Simulation summary

With r2SCAN, we obtain for Sc7Ru3 (C2/m) an energy above hull of 99 meV/atom, a cohesive energy of 5.07 eV/atom, a states at Fermi level of 0.80 per eV per atom, an unenhanced Sommerfeld coefficient of 18.8 mJ/(mol K²) and a density of 5.32 g/cm³.
With PBEsol+DMFT, we obtain for hafnium titanium tungsten carbide (Hf<sub>2</sub>TiW<sub>3</sub>C<sub>2</sub>) (P3m1, No. 156) ((0001) plane strained biaxially by +2.25%) an electronic heat capacity coefficient γ of 20.952 mJ/(mol K²).